Computed values

formula & space group & method & result \\
\hline
La4Br5Cl & C2/m & r2SCAN+rVV10 & elastic stiffness C46 -5.7 GPa \\
LaCe5N6 & C2/m & r²SCAN & elastic stiffness C44 78.7 GPa; elastic stiffness C55 78.9 GPa; elastic stiffness C66 76.4 GPa; elastic stiffness C15 -1.7 GPa; elastic stiffness C25 3.0 GPa; elastic stiffness C35 1.0 GPa \\
Ba$_{3}$InAlSn$_{2}$ & Imm2 & r²SCAN & elastic stiffness C11 75.7 GPa; elastic stiffness C12 15.4 GPa; elastic stiffness C13 17.7 GPa; elastic stiffness C22 54.7 GPa; elastic stiffness C23 18.2 GPa; elastic stiffness C33 62.7 GPa \\
MgZn$_{4}$S$_{5}$ & P3m1 & r²SCAN & elastic stiffness C11 118 GPa; elastic stiffness C12 55.8 GPa; elastic stiffness C13 44.2 GPa; elastic stiffness C33 139 GPa; elastic stiffness C44 25.0 GPa; elastic stiffness C14 -0.4 GPa \\
Fe$_{2}$OF$_{3}$ & Amm2 & r2SCAN+U & elastic stiffness C11 226 GPa; elastic stiffness C12 112 GPa; elastic stiffness C13 95.2 GPa; elastic stiffness C22 220 GPa; elastic stiffness C23 44.7 GPa; elastic stiffness C33 261 GPa \\
BaNiSn$_{6}$ & R$\bar{3}$m & r²SCAN & elastic stiffness C11 101 GPa; elastic stiffness C12 32.6 GPa; elastic stiffness C13 34.9 GPa; elastic stiffness C33 82.9 GPa; elastic stiffness C44 21.9 GPa; elastic stiffness C14 18.0 GPa \\
YIrCuGe$_{2}$ & I$\bar{4}$m2 & r²SCAN & elastic stiffness C11 190 GPa; elastic stiffness C12 76.3 GPa; elastic stiffness C13 116 GPa; elastic stiffness C33 210 GPa; elastic stiffness C44 53.0 GPa; elastic stiffness C66 17.0 GPa \\
Ba$_{2}$ZnGeO & P2$_{1}$/m & r2SCAN+rVV10 & elastic stiffness C44 28.5 GPa; elastic stiffness C55 26.3 GPa; elastic stiffness C66 22.2 GPa; elastic stiffness C15 2.7 GPa; elastic stiffness C25 0.6 GPa; elastic stiffness C35 8.7 GPa \\
HfPd$_{4}$Pt$_{3}$ & Immm & r²SCAN & elastic stiffness C44 95.6 GPa; elastic stiffness C55 114 GPa; elastic stiffness C66 102 GPa \\
La$_{6}$N$_{5}$S & C2/m & r²SCAN & elastic stiffness C11 199 GPa; elastic stiffness C12 77.0 GPa; elastic stiffness C13 79.9 GPa; elastic stiffness C22 196 GPa; elastic stiffness C23 75.3 GPa; elastic stiffness C33 201 GPa \\
K$_{4}$SiO$_{4}$ & P2$_{1}$/c & r²SCAN & elastic stiffness C46 -2.0 GPa \\
GdCrOSe$_{2}$ & C2/m & r²SCAN & elastic stiffness C44 61.1 GPa; elastic stiffness C55 41.5 GPa; elastic stiffness C66 68.0 GPa; elastic stiffness C15 -1.4 GPa; elastic stiffness C25 -8.5 GPa; elastic stiffness C35 7.2 GPa \\
C$_{8}$H$_{10}$O$_{8}$P$_{2}$U & P2$_{1}$/c & r2SCAN+rVV10 & elastic stiffness C44 10.3 GPa; elastic stiffness C55 27.1 GPa; elastic stiffness C66 26.2 GPa; elastic stiffness C15 14.8 GPa; elastic stiffness C25 5.2 GPa; elastic stiffness C35 16.0 GPa \\
Ho$_{2}$ZnS$_{4}$ & Pnma & r²SCAN & elastic stiffness C44 32.6 GPa; elastic stiffness C55 32.1 GPa; elastic stiffness C66 29.8 GPa \\
InP3O9 & Cc & r²SCAN & elastic stiffness C46 3.2 GPa \\
PdPS & Pbcn & r2SCAN+rVV10 & elastic stiffness C44 76.8 GPa; elastic stiffness C55 6.2 GPa; elastic stiffness C66 10.2 GPa \\
V$_{2}$CrNi$_{9}$ & P4/mmm & r²SCAN & elastic stiffness C11 312 GPa; elastic stiffness C12 169 GPa; elastic stiffness C13 175 GPa; elastic stiffness C33 306 GPa; elastic stiffness C44 141 GPa; elastic stiffness C66 146 GPa \\
PbPdO$_{2}$ & Imma & r²SCAN & elastic stiffness C44 33.3 GPa; elastic stiffness C55 47.9 GPa; elastic stiffness C66 3.3 GPa \\
PtS$_{2}$Cl$_{2}$ & C2/m & r2SCAN+rVV10 & elastic stiffness C11 34.6 GPa; elastic stiffness C12 9.1 GPa; elastic stiffness C13 16.0 GPa; elastic stiffness C22 139 GPa; elastic stiffness C23 58.1 GPa; elastic stiffness C33 117 GPa \\
Ba$_{3}$ZnGa$_{2}$ & Cmmm & r²SCAN & elastic stiffness C44 21.4 GPa; elastic stiffness C55 22.5 GPa; elastic stiffness C66 8.3 GPa \\
La$_{5}$PTe$_{4}$ & I4/mmm & r2SCAN+rVV10 & elastic stiffness C11 101 GPa; elastic stiffness C12 63.8 GPa; elastic stiffness C13 24.6 GPa; elastic stiffness C33 134 GPa; elastic stiffness C44 16.8 GPa; elastic stiffness C66 73.5 GPa \\
C9H16B9NO & P-1 & r2SCAN+rVV10 & elastic stiffness C45 -1.1 GPa; elastic stiffness C46 -1.5 GPa; elastic stiffness C56 -0.4 GPa \\
AgCr5S8 & P21/m & r²SCAN & elastic stiffness C11 125 GPa; elastic stiffness C12 32.2 GPa; elastic stiffness C13 34.8 GPa; elastic stiffness C22 151 GPa; elastic stiffness C23 39.1 GPa; elastic stiffness C33 113 GPa \\
CaAl3(BO3)4 & R32 & r²SCAN & elastic stiffness C11 381 GPa; elastic stiffness C12 186 GPa; elastic stiffness C13 92.6 GPa; elastic stiffness C33 234 GPa; elastic stiffness C44 71.6 GPa; elastic stiffness C14 23.8 GPa \\
Cd3AsCl3 & Pnma & r2SCAN+rVV10 & elastic stiffness C11 52.8 GPa; elastic stiffness C12 32.9 GPa; elastic stiffness C13 26.5 GPa; elastic stiffness C22 50.6 GPa; elastic stiffness C23 26.5 GPa; elastic stiffness C33 53.4 GPa \\
Au6Zn2Al & C2/m & r²SCAN & elastic stiffness C11 158 GPa; elastic stiffness C12 97.2 GPa; elastic stiffness C13 103 GPa; elastic stiffness C22 170 GPa; elastic stiffness C23 133 GPa; elastic stiffness C33 166 GPa \\
krausite (KFe(SO$_{4}$)$_{2}$·H$_{2}$O) & - & r2SCAN+U & elastic stiffness C44 19.3 GPa; elastic stiffness C55 18.2 GPa; elastic stiffness C66 19.8 GPa; elastic stiffness C15 1.7 GPa; elastic stiffness C25 8.0 GPa; elastic stiffness C35 12.4 GPa \\
Hg$_{2}$SO$_{4}$ & P2/c & r2SCAN+rVV10 & elastic stiffness C46 1.4 GPa \\
Sc$_{5}$Rh & C2/m & r²SCAN & elastic stiffness C11 127 GPa; elastic stiffness C12 43.4 GPa; elastic stiffness C13 36.8 GPa; elastic stiffness C22 133 GPa; elastic stiffness C23 46.3 GPa; elastic stiffness C33 105 GPa \\
La$_{4}$SnTeSe$_{2}$ & Imma & r2SCAN+rVV10 & elastic stiffness C44 21.1 GPa; elastic stiffness C55 19.9 GPa; elastic stiffness C66 69.8 GPa \\
AgHg$_{2}$BS$_{4}$ & Pmn2$_{1}$ & r²SCAN & elastic stiffness C11 90.9 GPa; elastic stiffness C12 52.5 GPa; elastic stiffness C13 48.1 GPa; elastic stiffness C22 97.1 GPa; elastic stiffness C23 51.0 GPa; elastic stiffness C33 117 GPa \\
K2Mo3As3 & P-6m2 & r2SCAN+rVV10 & elastic stiffness C11 59.4 GPa; elastic stiffness C12 18.8 GPa; elastic stiffness C13 16.7 GPa; elastic stiffness C33 229 GPa; elastic stiffness C44 18.3 GPa \\